Computed values

We ran DFT-r2SCAN on monoclinic C3Nb4S3V2 (space group C2/c, No. 15) and found that its volume of the unit cell (48 atoms) is 629.3 Å³.
We ran DFT-r2SCAN on tetragonal Au3Pd4Ti4 (space group I4/mmm, No. 139) and found that its volume of the unit cell is 351.3 Å³ and its number of formula units Z is 2.